{"formula": "Cu2Pd4S", "sg": "P4/mmm, #123", "xc": "r2SCAN meta-GGA", "density [g/cm³]": 9.69, "energy above competing phases [meV/atom]": 84, "cohesive energy [eV/atom]": 4.01, "states at Fermi level [per eV per atom]": 0.48}
{"formula": "Sr2CaTi3O9", "sg": "P4/mmm", "xc": "r2SCAN meta-GGA", "density [g/cm³]": 4.74, "energy above competing phases [meV/atom]": 23, "cohesive energy [eV/atom]": 6.44}
{"formula": "InMnCuSe3", "sg": "Cm, #8", "xc": "r²SCAN+rVV10", "density [g/cm³]": 5.34, "energy above competing phases [meV/atom]": 24, "cohesive energy [eV/atom]": 3.69}
{"formula": "LaSeS", "sg": "Cm, #8", "xc": "HSE06 hybrid DFT", "density [g/cm³]": 4.939, "mean distance to the nearest neighbour [Å]": 2.657, "lattice constant a [Å]": 14.81, "lattice constant b [Å]": 4.275, "lattice constant c [Å]": 5.750, "β of the conventional cell [°]": 112.7}